Computed values

Within r2SCAN meta-GGA, ZrCoGe (P-62m) is found to have a unit cell volume of 140.8 Å³ and a number of atoms in the cell of 9.
Within r2SCAN meta-GGA, Au$_6$SnSb (Fm$\bar{3}$m) is found to have a unit cell volume (32 atoms) of 616.6 Å³.